formula & symmetry & theory & remark & result \\
\hline
theta-Al13Fe4 & - & HSEsol & - & magnetic moment per formula unit 1.43 μB \\
hexagonal VLuSi & P-62m & r2SCAN & - & net magnetic moment per f.u. 0.00 μ_B \\
B-type promethia & - & r2SCAN & 4f moments left out & magnetic moment 0.00 μB per formula unit \\
triclinic InVO5P & P-1 & r²SCAN+U & - & total spin moment per formula unit 0.00 μB \\
hexagonal PbHf3B4 & P-6m2 & r2SCAN & - & total spin moment per formula unit 0.00 μB \\
monoclinic Th3K4O8 & C2/m & PBE & - & magnetic moment 0.00 μB/formula unit \\
cubic MnCo & Pm-3m & PBEsol+SOC & - & net moment 4.03 μB/formula unit \\
orthorhombic Fe2RbF6 & Pnma & r²SCAN+U & - & total magnetic moment 0.00 μB per formula unit \\
U3O8 & Cmcm & r²SCAN+rVV10 & - & total spin moment 0.00 μB/formula unit \\
orthorhombic SnCs4SiP4 & I222 & r²SCAN+rVV10 & - & net magnetic moment 0.00 μB/formula unit \\
rhombohedral LiBiB2O6 & R-3 & r2SCAN & - & net magnetic moment 0.00 μB/formula unit \\
CdMnSSe & Pmm2 & r2SCAN & another spin order may be lower & total magnetic moment 5.0 μB per formula unit \\
tetragonal Au2CuMn & I4/mmm & r2SCAN & - & magnetic moment per formula unit 0.00 μB \\
L12 Pt3Fe & Pm-3m & LDA & other calculations of this phase find no net moment & net magnetic moment per f.u. 4.08 μ_B \\
tetragonal CuPdNi2Mn2 & P4/mmm & PBEsol & another spin order may be lower & magnetic moment per formula unit 8.74 μB \\
orthorhombic Zn3Pt4Cs2 & Ibam & r2SCAN & - & magnetic moment 0.00 μB per formula unit \\
Sr2Ca4Bi2MgSiO6 & Cmcm & r2SCAN & - & magnetic moment 0.00 μB per formula unit \\
La2Fe2Si2C & C2/m & r2SCAN & - & net magnetic moment 0.00 μB per formula unit \\
AcAsS & P21/m & r2SCAN & - & net moment 0.00 μB/formula unit \\
tetragonal PtTa2 & P4/nmm & r2SCAN & - & total magnetic moment 0.00 μB/formula unit \\
cubic FeMoCr2 & Fm-3m & r²SCAN-L & not the ground state & magnetic moment 2.18 μB/formula unit \\
orthorhombic Cu3Pt2Co & Pmmm & WC & another spin order may be lower & total spin moment 2.41 μB per formula unit \\
MnCo2Pt5Ni2 & P2/m & PBEsol & another spin order may be lower & magnetic moment per formula unit 10.43 μB \\
triclinic MgSeO3·H2O & P1 & r²SCAN+U & - & magnetic moment per formula unit 0.00 μB \\
monoclinic Re2PCl13 & P21/m & r²SCAN+rVV10 & - & net moment per formula unit 0.00 μB \\
tetragonal AlCuCo2 & I4/mmm & r2SCAN & - & net magnetic moment 2.92 μB per formula unit \\
trigonal Au2NbTi2B4 & P-3 & r2SCAN & - & net magnetic moment 0.00 μB per formula unit \\
monoclinic beryllium diphosphide (BeP2) & P21/c & r2SCAN & - & total spin moment per formula unit 0.00 μB \\
monoclinic MnCaGeO5 & C2/c & PBE+U & other calculations of this phase find no net moment & magnetic moment 3.00 μB/formula unit \\
rhombohedral VCdSb2 & R3m & PBEsol & another spin order may be lower & net moment 1.63 μB/formula unit \\
orthorhombic AlSr2HF6 & Pnma & r²SCAN+rVV10 & - & total spin moment per formula unit 0.00 μB \\
Tl2GaTi(AsO4)3 & P213 & r2SCAN & - & magnetic moment 0.00 μB/formula unit \\